Calculated properties

HfZr2TiN4 (P2/m) by DFT-r2SCAN → N 2p orbital occupancy per atom 4.2, centre of gravity of the occupied N 2p states with respect to the Fermi energy -5.45 eV
RuMnNbTi (P4mm) by DFT-r2SCAN → ε2 at 3 eV excluding the intraband (Drude) term 28, ε2 at 5 eV excluding the intraband (Drude) term 16
V2BaO2F8 (P-1), at 600 K by r²SCAN+rVV10 → third-order anharmonic force in classically sampled thermal configurations as a percent of the harmonic force 22, four-phonon percentage of the total scattering rate of heat-carrying phonons 23, wave-like tunneling share of κL in percent 35
SnThI6 (P-31c) by r²SCAN+rVV10 → Th 6d orbital occupancy per atom 2.3, Th 5f orbital occupancy per atom 0.6, band center ε_5f − E_VBM of occupied Th states -1.48 eV, Sn 5s orbital occupancy per atom 1.9, band center ε_5s − E_VBM of occupied Sn states -5.61 eV, Sn 5p orbital occupancy per atom 1.6
Tl2CuHgCl6 (C2/m) by r²SCAN+rVV10 shifted to the HSE06 gap → n∞ 2.06, high-frequency dielectric constant 4.23, 589 nm refractive index 2.20, birefringence Δn at long wavelengths 0.073, Δn(589 nm) 0.160, photon energy at which the direct absorption coefficient reaches 1 μm⁻¹ 2.44 eV
Pb3RaBr8 (Pm-3m) by r²SCAN+rVV10 → highest Br NQR frequency 33.0 MHz
Hf2SSe3 (P-3m1) by r²SCAN+rVV10 → calculated density 7.048 g/cm³, average distance from each atom to its closest neighbor 2.617 angstrom, unit-cell parameter a 7.438 angstrom, c-axis length 6.156 angstrom, average distance from the Hf site to its 6 nearest neighbors 2.637 angstrom
CdGdFrTe3 (Cmcm) by r²SCAN+rVV10 → magnitude of the Gd spin magnetic moment with spin-orbit coupling 6.99 Bohr magnetons
GaRu3Nb2 (Cmmm) by DFT-r2SCAN → average net Bader charge per Nb atom 1.24 e, average net Bader charge per Ru atom -0.94 e, average net Bader charge per Ga atom 0.35 e
Be3ZnO4 (I-42m), at 300 K by DFT-r2SCAN → median free path of the heat carriers 140 nm, median group velocity of heat-carrying phonons 4.7 km s⁻¹, median relaxation time of heat-carrying phonons 29 ps
PdRb2C2 (P-3m1), holes by r²SCAN + SOC → thermoelectric power at 600 K and a carrier density of 1e+18 cm⁻³ 766 μV K⁻¹, thermoelectric power at 600 K and a carrier density of 1e+19 cm⁻³ 568 μV K⁻¹, thermoelectric power at 600 K and a carrier density of 1e+20 cm⁻³ 369 μV K⁻¹, thermoelectric power at 600 K and a carrier density of 1e+21 cm⁻³ 171 μV K⁻¹
RuCs3O3 (Cmcm) by r²SCAN+rVV10 → shear modulus μ 11.7 GPa, elastic modulus 31.2 GPa, Poisson ratio 0.34, calculated density 5.19 g/cm³, B 31.6 GPa, universal anisotropy 1.0
Pt2B (P63/mmc) by r²SCAN+rVV10 → magnetic moment 0.00 μB/atom
baddeleyite-type hafnium(IV) oxide, Sc_{Hf}–Ti_{Hf} by DFT-HSE06 → transition level ε(0/1−) measured from the VBM 0.52 eV, transition level ε(0/1−) measured down from the CBM 5.16 eV, transition level ε(1−/2−) measured from the VBM 4.03 eV, transition level ε(1−/2−) measured down from the CBM 1.66 eV, transition level ε(2−/3−) measured from the VBM 5.47 eV, transition level ε(2−/3−) measured down from the CBM 0.22 eV
c-diindium trioxide, Ge_{In} defect, site 8a at 0 0 0, in the growth that favours it most by r²SCAN with HSE06 band edges (remark: further charges may be stable) → defect formation energy E^f for a mid-gap Fermi level -1.29 eV
Rh2Si on Si(001) by DFT-r2SCAN → interfacial energy 0.46 J/m^2
MgB2O4 (P21/c), (102) surface by DFT-r2SCAN → specific surface energy 1.09 J/m^2
gamma-Ta2Ba4O9 (P63/m), H_{i} defect, in the growth that favours it most by r²SCAN with HSE06 band edges → formation energy at the VBM for charge state +1 -1.85 eV, formation energy at the VBM for charge state -1 5.02 eV
Ca4Bi6O13 (Amm2) by DFT-r2SCAN → high-frequency dielectric constant 4.99, lattice contribution to the static dielectric constant 23.8, index of refraction (n) 2.23, birefringence Δn 0.211, reflectance in the transparent region below the gap 0.146, high-frequency polarizability α∞ 51.1 Å³ per formula unit
GaSrN (P4/nmm), (100) slab, 13.2 Å film by PET-OMAD-S (machine-learned potential) → specific surface energy 0.92 J/m^2
I4mm Pb2ZrTiO6(100) [perovskite (110)] on I-42d ZnCN2(100) by r²SCAN+rVV10 with HSE06 band edges → ΔEv (Pb2ZrTiO6 relative to ZnCN2) 1.11 eV
C8H7BrO4 (P21/c) by r²SCAN+rVV10 → energy separation ΔE to the next valence band 0.00 eV
Ni3Mg5O8 (R-3m), at 300 K by r²SCAN+U → phonon thermal conductivity 23 W/m·K, lattice thermal conductivity κ_pure of isotopically pure material 24 W/m·K, polycrystalline lattice thermal conductivity (100 nm grain size) 13 W/m·K, lattice thermal diffusivity (D_lat) 6.8 mm²/s, constant-volume heat capacity 3.42 MJ/(m³ K), heat-capacity-weighted anharmonic phonon linewidth as a percentage of frequency 0.99
Mn8ZrHf3 (R3m) by DFT-r2SCAN → N(EF) 0.61 per eV per atom
Ni3Ba2As4 (Fmmm) by DFT-r2SCAN → L* 71, CIELAB red-green coordinate a* -1, CIE b* -2, C* (CIELAB color) 2
Mg2LaPt (Cmcm), (010) surface, 15.5 Å film by DFT-HSE06 → D(E) averaged from about 0.2 eV below to about 0.2 eV above EF 0.500 states/eV per atom
ScPo (P63/mmc), (11-20) surface by DFT-PBEsol → vacuum work function 3.36 eV
CdxZn1−xS (x = 0.104) (P63mc), random solid solution by r²SCAN+rVV10 → enthalpy of mixing 6.7 meV atom⁻¹, Ω (regular solution model) 0.144 eV per shared site, calculated density 4.27 g/cm³, excess volume over the linear Vegard interpolation between end members -0.1 %
SnCeNaCl6 (P-31c) by r²SCAN+U → electron effective mass mn* (density of states) 21 m0, effective conduction band density of states (300 K) 2.4e+21 per cm³, energy difference from the first conduction band to the next with the same spin 0.00 eV, separation between Ec↑ and Ec↓ 0.75 eV, effective hole mass for density of states calculations 28 m0, NV (300 K) 3.7e+21 per cm³
Ga3NiLa (I4mm) by DFT-r2SCAN → nearest-neighbour Ni–Ga distance 2.36 angstrom, nearest-neighbour La–Ga distance 3.16 angstrom
MgLa4Si3O13 (P63), at 300 K by DFT-r2SCAN → frequency at 50% cumulative lattice thermal conductivity 49 1/cm, frequency at 90% cumulative lattice thermal conductivity 174 1/cm
TlBiSe2O8 (R-3) by DFT-r2SCAN → electric field gradient Vzz at Tl 5.01 ×10²¹ V/m², EFG asymmetry parameter η at the Tl site 0.00, electric field gradient Vzz at Bi -3.19 ×10²¹ V/m², EFG asymmetry parameter η at the Bi site 0.00, modulus of the bismuth nuclear quadrupole coupling e²Qq/h 32.5 MHz, highest Bi NQR frequency 5.42 MHz